DFT results

formula; space group; case; theory; remark; result
AgNiTe2; R-3m; -; r2SCAN; -; "plasma energy 5.38 eV; root-mean-square Fermi velocity 6.88 ×10⁵ m/s; resistivity–mean free path product (ρλ) 12.6 ×10⁻¹⁶ Ω m²; minimum plasma energy ħω_p 4.58 eV; largest principal plasma frequency 5.74 eV; ρλ along the most favorable axis 11.1 ×10⁻¹⁶ Ω m²"
CaPt3B; P-6m2; -; PBEsol; -; "(ρλ)_ab 27.12 10⁻¹⁶ Ω m²; ρ_0λ along c 25.31 10⁻¹⁶ Ω m²; ν (Hill average) 0.344"
cubic ZnMn2Te4 (100) surface; Fd-3m; terminated by Zn over 2 Te and, on the other side, terminated by 2 Te over 2 Mn; r²SCAN+rVV10; -; "average surface energy 0.49 J m-2; half the trace of the mean surface stress tensor (tensile positive) 1.1 N/m"
tetragonal Ta2Mn4GeSi; P4/mmm; at the lattice parameters of V2Mn4GeSi; BEEF-vdW; -; average DOS within approximately ±0.2 eV of the Fermi level 0.883 states/eV per atom
InSbSnTe4; -; sheet; PBEsol; -; "⟨d_NN⟩ 3.003 Å; thickness excluding van der Waals radii 10.75 Å; a 4.293 Å; average of the 6 shortest interatomic distances from the Sn site 3.104 Å"
YSnAs2; P4/mmm; -; OFR2; -; calculated bandgap energy 0.00 eV
monoclinic NaGaSeS; Cc; -; r²SCAN+rVV10; -; "principal component of the electric field gradient at the sodium site 0.83 ×10²¹ V/m²; η of the EFG at Na 0.73; Na NQCC (absolute value) 2.10 MHz; frequency of the uppermost Na NQR line 1.14 MHz; principal component of the electric field gradient at the gallium site 4.14 ×10²¹ V/m²; η of the EFG at Ga 0.22"
tetragonal LaPdMnGe2; I-4m2; at a pressure of 10 GPa; HSE06; doubtful; lowest zone-center optical phonon frequency (negative if imaginary) 95.84 cm-1
orthorhombic CdZn4Se4S; Imm2; -; r2SCAN; -; "one-dimensional r.m.s. amplitude of vibration of cadmium atoms at 298 K 0.123 Å; one-dimensional r.m.s. amplitude of vibration of zinc atoms at 298 K 0.114 Å; one-dimensional r.m.s. amplitude of vibration of selenium atoms at 298 K 0.099 Å; one-dimensional r.m.s. amplitude of vibration of sulfur atoms at 298 K 0.104 Å"
Ni0.75Ca0.25Nb2O6; Pbcn; randomly substituted solid solution; r²SCAN+U; -; E_f -2.78 eV atom⁻¹
ZnMn2SnO6; R3; at 600 K; r²SCAN+U; -; "percentage ratio of third-order to harmonic forces under classical thermal sampling 22; four-phonon percentage of the total scattering rate of heat-carrying phonons 17; tunnelling contribution as a percentage of thermal conductivity 17"
AgC12N2H8Cl; C2; -; r²SCAN and r²SCAN+rVV10; -; ε_s 4.4
tetragonal BaCrF4; I4/mcm; -; r²SCAN+U and HSE06; -; "strongest infrared line wavenumber 468 cm-1; intensity of the strongest infrared line 414 km/mol; combined IR intensity of all vibrational modes 1364 km/mol; highest polar longitudinal optical phonon frequency 565 cm-1"
orthorhombic OsP4; C222_1; -; PBEsol; -; "hole effective mass m_h* harmonically averaged over directions 0.338 mₑ; Hill-averaged shear modulus G_H 117.0 GPa; Hill-averaged Young's modulus 287.0 GPa; ν (Hill average) 0.227; isotropic aggregate V_P 6.992 km/s"
orthorhombic CaCu2GaGe; Imm2; -; r2SCAN; -; "ħω_p (intraband, unscreened) 5.60 eV; unscreened plasma energy (minimum over polarisation directions) 4.90 eV; lowest plasmon energy 13.99 eV; total solar absorptance of an opaque surface 42 %; visible light transmittance of a 10 nm film 29 %; hyperbolic spectral bandwidth Δ(ħω) 0.00 eV"
tetragonal Ta4AlGe; P4/mcc; -; r2SCAN; -; "Ge 4p PDOS per atom integrated over occupied states 3.0; germanium 4p band centre (filled states only, Fermi level at zero) -4.52 eV"